[r2SCAN+U] Gd2Mo4O15 (P2_1/c, No. 14): conventional cell volume (42 atoms) = 668.2 Å³, volume per atom = 15.91 Å³
[r2SCAN+rVV10] BaBi3 (Pm-3m, No. 221): volume of the unit cell = 133.3 Å³, number of atoms in the cell = 4
[GGA-PBEsol] Mg2Cu3Ga (P63/mmc): unit-cell volume (12 atoms) = 172.5 Å³, volume per atom = 14.37 Å³
[HSE06] Nb4InGa (C2/m, No. 12): unit-cell volume = 217.0 Å³, number of formula units Z = 2